Task: estimate the HSE06 result for InAg₂ [No. 15].
Answer: D(E) averaged from about 0.4 eV below to about 0.4 eV above E_F 0.249 states/eV per atom

Task: estimate the PBEsol result for NbTi₃N₂ [No. 74].
Answer: D(E) averaged from about 0.4 eV below to about 0.4 eV above E_F 0.517 states/eV per atom

Task: estimate the BLYP result for Au₃Cr [No. 194] (spins up-down-up-down).
Answer: D(E) averaged from about 0.4 eV below to about 0.4 eV above E_F 0.505 states/eV per atom, maximum atom-resolved spin moment 3.940 Bohr magnetons and total energy with respect to the solution started from parallel spins 3.827 meV per Cr atom

Q: What does r2SCAN+SOC give for a neutral vacant aluminum site (next to 5 Cu and 3 Ru) in Al₃Cu₈Ru [No. 156] (48-atom cell)?
A: The D(E) averaged from about 0.4 eV below to about 0.4 eV above E_F is 0.378 states/eV per atom.